According to PET-OMat-S (machine-learned potential), chalcopyrite MgP2Si has a cell volume of 338.9 Å³ and a number of atoms in the cell of 16.

At the DFT (r2SCAN) level, IrLa2Zn7 (P-4m2, tetragonal) shows a cell volume (10 atoms) of 190.8 Å³.

According to DFT (r2SCAN), ScAsO4 (Cmcm) has a cell volume (24 atoms) of 335.5 Å³.

At the DFT-PBEsol level, GaMgPt2 (P4/mmm, tetragonal) shows a cell volume (Z = 1) of 60.04 Å³ and a volume per atom of 15.01 Å³.